Simulation summary

NiAuZn6 (#12) by DFT-r2SCAN => energy of formation -0.10 eV/atom
C16H18O8Zn (#5) by r2SCAN+rVV10 => energy of formation -0.46 eV/atom
WRuIr2 (#63) by OFR2 => energy of formation -0.34 eV/atom
CuBSe0.75S1.25 (#122), disordered solid solution by DFT-r2SCAN => energy of formation -0.34 eV/atom
SnAsSe3 (#186) by r2SCAN+rVV10 => energy of formation -0.23 eV/atom
Cd2SiO4 (cadmium orthosilicate) (#55) by r2SCAN+rVV10 (remark: doubtful: it includes the strain energy of another functional's geometry) => energy of formation -1.95 eV/atom
BaIn2Sb (#99) by r2SCAN+rVV10 => energy of formation -0.64 eV/atom
LaYInSn (#38) by DFT-r2SCAN => energy of formation -0.77 eV/atom